Calculated properties

- Ta5Ir4Pd (space group P4/mmm), 193Ir Mössbauer spectrum: r²SCAN mean isomer shift δ with respect to metallic iridium 0.93 mm/s
- orthorhombic Nb3Rh2Ir3 (space group Pmmm), 193Ir Mössbauer spectroscopy: r²SCAN mean isomer shift δ with respect to metallic iridium 0.98 mm/s
- Zr2NbIr9 (space group P4/mmm), 193Ir Mössbauer spectrum: r²SCAN mean isomer shift δ with respect to metallic iridium 0.60 mm/s
- orthorhombic La3Ir2Si2 (space group Cmcm), 193Ir Mössbauer spectroscopy: r²SCAN mean isomer shift δ with respect to metallic iridium 1.14 mm/s
- V2Ir3Al (space group P4/mmm), 193Ir Mössbauer spectrum: r²SCAN mean isomer shift δ with respect to metallic iridium 0.86 mm/s
- orthorhombic RuIr2Ga3 (space group Cmmm), 193Ir Mössbauer spectroscopy: r²SCAN mean isomer shift δ with respect to metallic iridium -1.16 mm/s